First-principles data

| compound | space group | case | method | remark | result |
|---|---|---|---|---|---|
| TlLaF4 | P4/mmm | - | DFT (r2SCAN) | - | magnetization M 0.0 μ_B/atom |
| orthorhombic Ca6AuGa5 | Cmmm, orthorhombic | - | DFT (r2SCAN) | - | elastic stiffness C11 85.8 GPa; elastic stiffness C12 9.4 GPa; elastic stiffness C13 38.8 GPa; elastic stiffness C22 88.4 GPa; elastic stiffness C23 33.9 GPa; elastic stiffness C33 59.8 GPa |
| orthorhombic yttrium sesquitelluride (Y2Te3) | Fddd, orthorhombic | for T = 300 K | r2SCAN+rVV10 | - | median heat-carrier MFP 73 nm; median velocity of the phonons responsible for heat conduction 1.7 km/s; τ_median of heat-conducting phonons 34 ps |
| Lu3Ru2Ge3 | Cmcm | - | DFT (r2SCAN) | - | absorption cross section per particle volume (C_abs/V) for a small sphere immersed in water, 400 to 700 nm 14 μm²/μm³; absorption cross section per particle volume (C_abs/V) for a small sphere immersed in water, 700 to 1350 nm 5.0 μm²/μm³ |
| hexagonal HfRuSn | P-62m, hexagonal | - | DFT (r2SCAN) | - | absorption cross section per particle volume (C_abs/V) for a small sphere immersed in water, 400 to 700 nm 7.6 μm²/μm³; absorption cross section per particle volume (C_abs/V) for a small sphere immersed in water, 700 to 1350 nm 2.4 μm²/μm³ |
| tetragonal Sr2Ni3CuGe4 | P-4m2, tetragonal | - | DFT (r2SCAN) | - | interband ε2 at 0.5 eV 81; interband ε2 at 0.75 eV 47; interband ε2 at 1 eV 28; interband ε2 at 1.25 eV 22; interband ε2 at 1.5 eV 15; interband ε2 at 2 eV 9.0 |
| tetragonal LaW2Si2C | P4/mmm, tetragonal | - | PET-OMAD-S (machine-learned potential) | without LO-TO splitting | ω_max(Γ) 660 cm-1 |
| trigonal LaYCu2Ge2 | P-3m1, trigonal | - | DFT (r2SCAN) | - | density of states at the Fermi energy 0.25 per eV per atom |
| rhombohedral Mn3PtO8 | R-3m, rhombohedral | for T = 300 K | r2SCAN+U+rVV10 | - | median heat-carrier speed in the least thermally conductive direction 1.4 km/s; median relaxation time τ of the heat carriers in the most thermally resistive direction 41 ps |
| orthorhombic CdBeSe2 | Pna21, orthorhombic | vacant Cd site (Va_Cd) | hybrid DFT (HSE06) | - | (−1/−2) level relative to the valence band maximum 0.83 eV; (−1/−2) level's depth below the conduction band minimum 1.99 eV |
| monoclinic Y2Ge3Si2 | C2/m, monoclinic | - | DFT (r2SCAN) | - | mean first-shell distance ⟨R⟩ for the Ge site 2.930 Å |
| monoclinic SrAg3As2 | C2/m, monoclinic | - | DFT (r2SCAN) | - | plasma energy 2.27 eV; r.m.s. Fermi speed 4.29 ×10⁵ m/s; resistivity–mean free path product (ρλ) 46.9 ×10⁻¹⁶ Ω m²; min. plasma freq. 1.37 eV; largest principal value of ωp 2.78 eV; ρ × λ (best axis) 34.9 ×10⁻¹⁶ Ω m² |